zincite (ZnO), substitutional sulfur on the oxygen site neighboring substitutional silver on the zinc site (S_O–Ag_Zn) | HSE06 (remark: Ag_Zn–S_O(+5) can rearrange into a lower defect; Ag_Zn–S_O(+5) has rearranged away from the named sites; the host may rearrange around Ag_Zn–S_O(+5); Ag_Zn–S_O(+5) may not be converged; shallow levels aren't counted) | highest charge state in which the defect is stable: 5 e
InGaZnO4 (space group P2/m), Al on Ga's site next to a vacancy of Ga, an ordered alloy | HSE06 (remark: the host may rearrange around Al_Ga–v_Ga(0); Al_Ga–v_Ga can rearrange into a lower defect; shallow levels aren't counted) | highest charge state in which the defect is stable: 0 e
sapphire (Al2O3), substitutional zinc on the aluminum site (Zn_Al) | HSE06 (remark: shallow levels aren't counted) | highest charge state in which the defect is stable: 1 e | lowest stable charge state: -1 e